formula	symmetry	method	energy width ΔE of the hyperbolic window [eV]	average interband ε₂ between 800 and 2500 nm
YNiIr2Al4	R-3m	r2SCAN	0.00	35
Pd5CdAl4	P4/mmm	r2SCAN	0.00	16
Ba2AgAu3Ge4	P-4m2	r2SCAN	0.00	29
MnRhAu2	P4/mmm	r2SCAN	0.00	34
CaAu3Bi	Cmcm	r2SCAN	0.00	43
SrMg9Zn2	I4_1/amd	r2SCAN	0.00	78
ZrTi2Si	Cmcm	r2SCAN	0.00	32
MgRh2B	Pmma	r2SCAN	0.00	24
PdPt2Cu6	R-3m	r2SCAN	0.00	38
EuMgPd	Pnma	r2SCAN	0.00	39
MgNi6As4	P-6m2	r2SCAN	0.00	44
SrNiGe	C2/m	r2SCAN	0.00	24
YNiZn4	Pmma	r2SCAN	0.00	41
Rh2AuIn4	R-3m	r2SCAN	0.00	41
Sr2Mg15Ag2	R-3m	r2SCAN	0.00	49
ScPd14Au	P4/mmm	r2SCAN	0.00	52
Ni7Sn3	C2/m	r2SCAN	0.00	45
Ca3Pt9B2As	P-3m1	r2SCAN	0.00	35
IrB3	P-6m2	r2SCAN	0.22	13
CaZn10Ga2	Fmmm	r2SCAN	0.00	81
Mg3Ag4Ge	I4/mmm	r2SCAN	0.00	37
Sc6Ni5Ir	Cmmm	r2SCAN	0.00	18
In3Sb2	P-3m1	r²SCAN+rVV10	0.00	35
yttrium tritelluride (YTe3)	Cmcm	r²SCAN+rVV10	1.92	17